Computed values

Calculations on pseudowollastonite-type barium metagermanate [C2/c] with HSE06 yield a calculated band gap of 5.43 eV. Calculations on a rhombohedral RbSmO₂ (0001)/zircon-type NbBO₄ (100) junction with r2SCAN+rVV10 with HSE06 band edges (remark: 4f levels left out) yield a valence-band offset (RbSmO₂ minus NbBO₄) of 3.16 eV and a conduction-band offset (RbSmO₂ minus NbBO₄) of 3.74 eV. With r2SCAN+rVV10 with HSE06 band edges, we obtain for the Se_Te defect in Mg₄TeSe₃ [R3m] (optimal growth conditions for forming the defect) a formation energy ΔE_f with the Fermi level at the center of the bandgap of -0.09 eV. With HSE12s, we obtain for Cu₄AuSn [C2] a DOS within ~0.2 eV of E_F of 0.206 states/eV per atom. Calculations on AgAlS₂ (silver thioaluminate) [R-3m] with r2SCAN shifted to the HSE06 gap yield a photon energy hν at the 1 per micron onset of direct absorption of 3.20 eV, a calculated onset energy in excess of the band gap E_g of 0.55 eV, a photon energy hν at the 10 per micron onset of direct absorption of 3.63 eV, an α_direct at λ = 589 nm of 0.00 per μm and a limiting efficiency of a 0.5-micrometre-thick solar cell based on the direct absorption spectrum of 2.0 %. Calculations on IrGaAl₄ [I4₁/amd] with r²SCAN (remark: metallic, and in good metals electrons carry most of the heat) yield a ratio of bulk modulus to shear modulus of 2.01, a speed of sound (longitudinal) of 5.44 km/s, a sound velocity v_T (shear mode) of 2.97 km/s, an average speed of sound of 3.32 km/s, a Debye characteristic temperature of 380 K and a κ_min of 0.94 W/m·K. With r2SCAN+U, we obtain for Na₂CdMnCl₆ [R3] a magnetic moment of 0.00 μB/atom. With r²SCAN, we obtain for GdAuPb [F-43m] a Drude plasma energy ħΩ_p of 0.22 eV and an rms band velocity at the Fermi level of 2.27 ×10⁵ m/s.